Simulation summary

According to r2SCAN+D3(BJ), a two-dimensional structure of TaSnSSe3 [Pm] (4 ML) has a cleavage energy of 0.4 J/m2.
According to rVV10, a two-dimensional structure of SnGeTe2 [Pmc2_1] (2 ML) (remark: doubtful: the cells may differ in a second way, such as a distortion that only some of them made, so their differences needn't come from the stated change) has a cleavage energy of 0.5 J/m2.
According to PET-OMAD-S+D3(BJ) (machine-learned potential), a two-dimensional structure of Sb2SeTe2 [C2/m] (2 ML) has a cleavage energy of 0.8 J/m2.
According to r2SCAN+D3(BJ), a two-dimensional structure of Hf4VS8Se2 [Cm] (2 ML) has a cleavage energy of 0.4 J/m2.
According to MACE-MPA-0+D3(BJ) (machine-learned potential), a two-dimensional structure of InGaSe2 [C2/m] (1L) has a cleavage energy of 0.3 J/m2.